Simulation summary

Formula; Symmetry; System; Theory; Remark; Result
Ag1 Rh1 W2; I4/mmm; -; PBEsol; -; "N(E) within ~0.2 eV of EF 0.929 states/eV per atom; average vF 3.597 10⁵ m/s; VRH shear modulus G 91.28 GPa; isotropic Young's modulus in the Voigt–Reuss–Hill (VRH) scheme 246.0 GPa; C11 331.6 GPa; C12 302.4 GPa"
LaAuZn; P-6m2; -; TM; -; "N(E) within ~0.2 eV of EF 0.687 states/eV per atom; average vF 4.402 10⁵ m/s"
Hf1 N2 Sc2; R-3m; -; LDA; -; N(E) within ~0.2 eV of EF 0.511 states/eV per atom
Ni1 Sc3 Zn2; P-3m1; at p = 12 GPa; LDA; -; N(E) within ~0.2 eV of EF 0.672 states/eV per atom
(010)-oriented Co1 Ge1 Nb1 surface; Pnma; slab thickness = 3.7 Å; PBEsol; -; N(E) within ~0.2 eV of EF 1.035 states/eV per atom
Cr1 La2 P4 Ru3; P-4m2; -; TPSS; -; "N(E) within ~0.2 eV of EF 0.589 states/eV per atom; degree of spin polarisation around EF -2.63 %; maximum site-projected spin moment 2.685 μB"
Cu1 Ge1 Hf1 Si1; P4/nmm; -; HSEsol; -; N(E) within ~0.2 eV of EF 0.303 states/eV per atom
ThCr2Si2-type SrCo2Si2; -; biaxial ε∥ = -0.5%, (001) plane; HSE06; -; "N(E) within ~0.2 eV of EF 0.199 states/eV per atom; ΔE vs. the undeformed cell 0.630 meV per atom; average in-plane normal stress (+ tensile, − compressive) -1.133 GPa"
(010)-oriented Fe5 Zn1 surface; Cmmm; slab thickness = 5.9 Å; PBEsol; -; "N(E) within ~0.2 eV of EF 1.236 states/eV per atom; degree of spin polarisation around EF -44.96 %; maximum site-projected spin moment 2.566 μB"
PdAu4Ag3; I4/mmm; +1.2% biaxial strain in the (001) plane; HSE06; -; "N(E) within ~0.2 eV of EF 0.277 states/eV per atom; ΔE vs. the undeformed cell 1.297 meV per atom; average in-plane normal stress (+ tensile, − compressive) 1.038 GPa"
Ga1 Ge1 In1 Te3; I4mm; biaxial ε∥ = +2%, (100) plane; HSE06; doubtful: the average over energy may be far from the value at the Fermi level itself, and can even change the other way; N(E) within ~0.2 eV of EF 0.318 states/eV per atom
Mo2N; I41/amd; +3.6% shear strain between [110] and [001]; r2SCAN; -; "N(E) within ~0.2 eV of EF 0.659 states/eV per atom; ΔE vs. the undeformed cell 2.725 meV per atom; stress in shear 2.245 GPa"